Computed values

r2SCAN+rVV10 run on tetragonal BeIn2Te4 (I-42m) finished: unit cell volume = 451.5 Å³, number of atoms in the cell = 14
GGA-PBEsol run on cubic V6AgNi (Pm-3) finished: unit cell volume (8 atoms) = 104.6 Å³
r²SCAN run on cubic Rb2B12H12 (rubidium dodecahydro-closo-dodecaborate) (Fm-3) finished: cell volume V = 1275 Å³, number of formula units Z = 4, volume per atom = 12.26 Å³
revTPSS run on hexagonal CeCo3B2 (P6/mmm) finished: unit cell volume = 64.14 Å³, number of formula units Z = 1